{"formula": "Cd3HgTe4", "sg": "No. 25", "xc": "PBEsol", "remark": "without LO-TO splitting", "highest zone-center phonon frequency [cm-1]": 153}
{"formula": "Ca2AlF8", "sg": "C2/m", "case": "+3% shear strain between [100] and [010]", "xc": "HSE06", "remark": "without LO-TO splitting", "highest zone-center phonon frequency [cm-1]": 586}
{"formula": "SrPdH6", "sg": "No. 166", "case": "-1.5% uniaxial strain parallel to [0001]", "xc": "PBEsol", "remark": "without LO-TO splitting", "highest zone-center phonon frequency [cm-1]": 1972}
{"formula": "CuGa3As2Te2", "sg": "No. 115", "xc": "PET-MAD-S 1.6 (machine-learned potential)", "remark": "without LO-TO splitting", "highest zone-center phonon frequency [cm-1]": 256}
{"formula": "La3Pd2CuAl3", "sg": "P-62m", "xc": "MACE-MPA-0 (machine-learned potential)", "remark": "without LO-TO splitting", "highest zone-center phonon frequency [cm-1]": 221}
{"formula": "Sr2LaNbO6", "sg": "No. 87", "xc": "SevenNet-l3i5 (machine-learned potential)", "remark": "without LO-TO splitting", "highest zone-center phonon frequency [cm-1]": 743}
{"formula": "BaCoNbO5", "sg": "No. 15", "xc": "r2SCAN+U", "remark": "has imaginary modes; without LO-TO splitting", "highest zone-center phonon frequency [cm-1]": 860}
{"formula": "titanium trialuminide (TiAl3)", "sg": "No. 221", "case": "at 12 gigapascals", "xc": "MACE-MPA-0 (machine-learned potential)", "remark": "without LO-TO splitting", "highest zone-center phonon frequency [cm-1]": 398}
{"formula": "VWTaRu", "sg": "No. 216", "xc": "r²SCAN", "remark": "without LO-TO splitting", "highest zone-center phonon frequency [cm-1]": 226}
{"formula": "RbMg4P2As", "sg": "No. 123", "case": "+1.2% uniaxial strain parallel to [100]", "xc": "PET-OMat-S+D3(BJ) (machine-learned potential)", "remark": "without LO-TO splitting", "highest zone-center phonon frequency [cm-1]": 360}
{"formula": "FeAlO4", "sg": "No. 14", "case": "using the RuAlO4 cell parameters", "xc": "CHGNet 0.3.0 (machine-learned potential)", "remark": "without LO-TO splitting", "highest zone-center phonon frequency [cm-1]": 562}
{"formula": "NiTiTeO6", "sg": "P-31c", "xc": "r2SCAN+U", "remark": "without LO-TO splitting", "highest zone-center phonon frequency [cm-1]": 725}
{"formula": "Zr2WO4(PO4)2", "sg": "Pbcn", "xc": "r²SCAN", "remark": "without LO-TO splitting", "highest zone-center phonon frequency [cm-1]": 1191}
{"formula": "In5AlSb5As", "sg": "No. 156", "xc": "r²SCAN", "remark": "without LO-TO splitting", "highest zone-center phonon frequency [cm-1]": 312}
{"formula": "Rb2CdF2Cl2", "sg": "No. 139", "case": "at 4.5 gigapascals", "xc": "r²SCAN", "remark": "without LO-TO splitting", "highest zone-center phonon frequency [cm-1]": 403}
{"formula": "kuksite (Pb3Zn3(TeO6)(PO4)2)", "xc": "r²SCAN", "remark": "without LO-TO splitting", "highest zone-center phonon frequency [cm-1]": 1063}